* monoclinic Rb2LiLaB2O6 (P2_1/c, no. 14): r2SCAN meta-GGA gap slope with pressure 83.9 meV/GPa, calculated gap slope with log volume -4.78 eV, calculated least direct gap slope with log volume -4.78 eV, hydrostatic bulk modulus 57.0 GPa
* monoclinic Ni5Co (P2/m, no. 10), under biaxial strain of +0.5% in the (100) plane: SevenNet-l3i5 (machine-learned potential) energy relative to the unstrained cell 0.649 meV/atom, mean in-plane stress, positive in tension 1.920 GPa
* double perovskite TaAlCa2O6, holes: HSE06+SOC highest power factor over relaxation time (300 K) 26 ×10¹⁰ W/(m K² s), highest power factor over relaxation time (600 K) 40 ×10¹⁰ W/(m K² s), highest power factor over relaxation time (900 K) 44 ×10¹⁰ W/(m K² s)
* Ba2Mg3Ag (R-3m): r2SCAN meta-GGA unscreened plasma energy of free electrons 3.39 eV, least unscreened plasma energy over polarisations 3.29 eV, lowest plasmon 8.33 eV, plasmonic quality −ε1/ε2 at 633 nm 1.1, sunlight absorbed by an opaque piece 32 %, daylight through a 10 nm film 41 %
* monoclinic manganese metagermanate, 300 K: r²SCAN+U lattice thermal conductivity within one 100 nm grain (a) 3.5 W/(m K), lattice thermal conductivity within one 100 nm grain (b) 2.9 W/(m K), lattice thermal conductivity within one 100 nm grain (c) 4.7 W/(m K)
* trigonal ZnBa2H6 (P-3m1, no. 164), +2.4% biaxial (0001) strain at constant perpendicular cell length: HSE06 hybrid DFT calculated band gap 2.4 eV
* θ-aluminum oxide, diffusion of interstitial Cl, 1- charge state: r2SCAN meta-GGA (remark: this method missed its lab check) migration barrier (along [0 1 0]) 0.46 eV
* Mg3TeSe2 (Cmc21), (100) surface: r²SCAN+rVV10 surface energy 0.5 J/m²
* rhombohedral Rh3Ca2As (R-3m, no. 166), under biaxial strain of +0.5% in the (0001) plane: HSE12s calculated band gap 0.0 eV
* tetragonal CdTi2 (I4/mmm, no. 139): r²SCAN, harmonic lowest optical phonon at Γ (negative if imaginary) by r2SCAN 105 cm⁻¹, highest phonon at Γ without the LO shift by r2SCAN 280 cm⁻¹, lowest phonon among the waves that double the cell (negative if imaginary) by r2SCAN 65 cm⁻¹, most imaginary phonon (negative, or 0 if there is none) by r2SCAN 0 cm⁻¹, top of the phonon spectrum by r2SCAN 302 cm⁻¹, mean phonon frequency by r2SCAN 180 cm⁻¹
* tetragonal AmAsO4 (americium arsenate) (I4_1/a, no. 88), 600 K: r2SCAN meta-GGA lattice thermal conductivity 3.5 W/(m K), isotopically pure lattice thermal conductivity 3.5 W/(m K), lattice thermal conductivity in 100 nm grains 2.5 W/(m K), lattice thermal diffusivity 1.2 mm²/s, isochoric heat capacity 3.01 MJ/(m³ K), heat capacity weighted anharmonic linewidth percent of frequency 2.7
* cubic Rh7Nb (Fm-3m, no. 225): rev-vdW-DF2 density of states within about 0.2 eV of the Fermi level 1.030 states/eV per atom
* YGa2Sn2 (Cmcm): r2SCAN meta-GGA interband ε2 (0.5 eV) 159, interband ε2 (0.75 eV) 100, interband ε2 (1 eV) 67, interband ε2 (1.25 eV) 53, interband ε2 (1.5 eV) 42, interband ε2 (2 eV) 29
* monoclinic CuP2 (copper diphosphide) (P2_1/c, no. 14): r²SCAN+SOC (remark: The undoped crystal's own electrons and holes change the coefficient by 10 μV/K or more up to 10¹⁸ per cm³ at 900 K, and the second set's often at heavier doping and lower temperature too. Those values hang on the gap, and on giving electrons and holes the same relaxation time. r2SCAN usually makes a gap too narrow. HSE06 gives these bands a gap of 1.52 eV) undoped Seebeck coefficient (best conducting, 600 K) 222 μV/K, undoped Seebeck coefficient (best conducting, 900 K) 190 μV/K, undoped Seebeck coefficient (second, 600 K) 278 μV/K, undoped Seebeck coefficient (second, 900 K) 149 μV/K, undoped Seebeck coefficient (third, 600 K) -76 μV/K, undoped Seebeck coefficient (third, 900 K) -75 μV/K
* GeVO4 (Cmmm): r²SCAN+U nearest neighbours (Ge–O) 1.87 Å, nearest neighbours (V–O) 1.91 Å
* monoclinic Cs2FeC2O6 (C2/m, no. 12): r²SCAN+U magnetic moment 0.0 μB per atom